## C3 Hf2 Mo2 N1 [Pmmm]
r²SCAN results
volume of the conventional unit cell (Z = 1): 91.53 Å³

## RbHgBr3 [Pm-3m]
LDA results
unit cell volume (Z = 1): 161.6 Å³

## Mo2 S3 Se1 [P-3m1]
r2SCAN+D3(BJ) results
unit cell volume: 221.8 Å³
number of formula units Z: 2

## Li1 Na1 O6 Ta2 [R3]
LDA results
volume of the conventional unit cell (hexagonal axes): 327.7 Å³
number of formula units Z: 3

## Cu1 In3 Pt12 [P4/mmm]
r²SCAN results
cell volume V (16 atoms): 252.0 Å³

## CsScSeTe [R3m]
r2SCAN+D3(BJ)-ATM+SOC results
volume of the conventional unit cell (hexagonal axes, Z = 3): 384.8 Å³

## Al3 Hf2 Zr1 [Cmmm]
r²SCAN results
volume of the unit cell: 225.7 Å³
number of atoms in the cell: 12

## barium zirconium selenide [Pnma]
r2SCAN+rVV10 results
unit cell volume: 562.4 Å³
number of atoms in the cell: 20

## Sc3RuRh2Ga3 [P-62m]
r²SCAN results
unit-cell volume (9 atoms): 148.4 Å³

## GST [R3m]
rev-vdW-DF2 results
cell volume (hexagonal axes): 829.9 Å³
number of atoms in the cell: 27
volume per atom: 30.74 Å³

## Fe4 Si3 Zr1 [P4/mmm]
PBEsol results
cell volume V (Z = 1): 91.48 Å³

## Mg1 S2 Se1 Zn2 [P3m1]
SevenNet-0 (machine-learned potential) results
unit cell volume (12 atoms): 267.8 Å³

## Ca1 Se2 Sn1 [I41/amd]
r2SCAN+rVV10 results
volume of the unit cell: 424.5 Å³
number of formula units Z: 4
volume per atom: 26.53 Å³

## 4H-copper
PBE results
unit cell volume (4 atoms): 48.10 Å³

## Ag4 Au1 Ni1 [P4/mmm]
HISS results
cell volume V (6 atoms): 98.13 Å³

## F2 Hg1 I2 Rb2 [I4/mmm]
r2SCAN+rVV10 results
cell volume: 402.9 Å³
number of atoms in the cell: 14
volume per atom: 28.78 Å³